Simulation summary

CuPdO2 (Pmmm) by Meep, on r2SCAN -> extinction ratio of the wire-grid polariser at a wavelength of 365 nm 12.0 dB, WGP transmittance at 365 nm 72 %
ErHf3Ru4 (Im-3m) by Meep, on r2SCAN -> extinction ratio of the wire-grid polariser at a wavelength of 365 nm 41.4 dB, WGP transmittance at 365 nm 62 %